Simulation summary

With r2SCAN, we obtain for Heusler MnRu2Ge a heat capacity C_p at 300 K of 95.2 J/(mol K), a gravimetric heat capacity (T = 300 K) of 0.289 J g⁻¹ K⁻¹ and a C_el of 1.6 J/(mol K).